Calculated properties

Task: estimate the WC result for Zn₄Te₃S (#215).
Answer: unit cell volume 210.2 Å³, number of formula units Z 1 and volume per atom 26.27 Å³

Q: What does PET-OMat-S (machine-learned potential) give for Co₃PtNi₂ (#156)?
A: The unit cell volume (Z = 1) is 71.42 Å³.

Q: What does PBEsol give for MgPbSn4Se6 (P2/m)?
A: The unit cell volume is 310.2 Å³ and the number of formula units Z is 1.

Task: estimate the SevenNet-l3i5 (machine-learned potential) result for SrMgAg₄Sn₂ (#166).
Answer: unit cell volume (hexagonal axes, 24 atoms) 540.4 Å³

Task: estimate the PBEsol result for TaWCN (#156).
Answer: unit cell volume 42.03 Å³ and number of formula units Z 1

Q: What does PBEsol give for Li₃SbSe₄ (#139)?
A: The unit cell volume (16 atoms) is 320.2 Å³.

Q: What does optB88-vdW give for TaWSe₂Te₂ (#156)?
A: The unit cell volume (Z = 1) is 149.2 Å³ and the volume per atom is 24.87 Å³.

Q: What does PBE give for ScV2Ru5B2 (Cmmm)?
A: The unit cell volume (40 atoms) is 509.2 Å³.

Task: estimate the r²SCAN result for Ba₂RuO₆ (#2).
Answer: unit cell volume 594.0 Å³ and number of atoms in the cell 36

Q: What does PET-MAD-S 1.6+D3(BJ) (machine-learned potential) give for CsAu₃SbCl (#156) (remark: doubtful: it relaxed to a cell whose proportions differ from the given one's by over 8%)?
A: The unit cell volume is 180.9 Å³, the number of atoms in the cell is 6 and the volume per atom is 30.14 Å³.

Task: estimate the r2SCAN+rVV10 result for SnV₂Br₆ (#10).
Answer: unit cell volume (Z = 2) 527.0 Å³ and volume per atom 29.28 Å³

Q: What does r2SCAN+rVV10 give for Tl2PdI4 (P4/mmm)?
A: The unit cell volume is 276.7 Å³ and the number of formula units Z is 1.

Q: What does PET-OMAD-S (machine-learned potential) give for InGaPAs (Pmm2)?
A: The unit cell volume is 288.0 Å³ and the number of formula units Z is 3.

Task: estimate the Stillinger-Weber (force field) result for Hg₅S₂Te₃ (#160).
Answer: unit cell volume (hexagonal axes, 30 atoms) 897.5 Å³

Task: estimate the MACE-MPA-0 (machine-learned potential) result for ScAgOSe (P4/nmm).
Answer: unit cell volume 136.2 Å³ and number of atoms in the cell 8

Task: estimate the r²SCAN result for CsRb₂CdF₆ (#2).
Answer: unit cell volume (10 atoms) 213.9 Å³

Q: What does CAM-B3LYP give for Tl₂MnSnS₄ (#121)?
A: The unit cell volume (Z = 2) is 433.6 Å³.

Q: What does PET-MAD-S 1.6 (machine-learned potential) give for Fr₂TlRhF₆ (#225)?
A: The unit cell volume is 805.7 Å³ and the number of formula units Z is 4.

Task: estimate the HSE06 result for NiMoCl6 (R-3).
Answer: unit cell volume (hexagonal axes) 525.3 Å³, number of formula units Z 3 and volume per atom 21.89 Å³

Q: What does PBE give for AlGaSb₂ (#31)?
A: The unit cell volume is 241.0 Å³ and the number of formula units Z is 2.

Task: estimate the PBEsol result for BaSrCrO3 (Imm2) (remark: not the ground state).
Answer: unit cell volume 189.4 Å³ and number of formula units Z 2

Task: estimate the PBEsol result for TaNbO₅ (#10).
Answer: unit cell volume (Z = 2) 192.8 Å³

Q: What does SevenNet-l3i5+D3(BJ) (machine-learned potential) give for Ba₂Ge (#62)?
A: The unit cell volume is 465.1 Å³, the number of formula units Z is 4 and the volume per atom is 38.76 Å³.

Task: estimate the PET-OMAD-S (machine-learned potential) result for Ba₂TiZrO₆ (#123).
Answer: unit cell volume 136.3 Å³, number of formula units Z 1 and volume per atom 13.63 Å³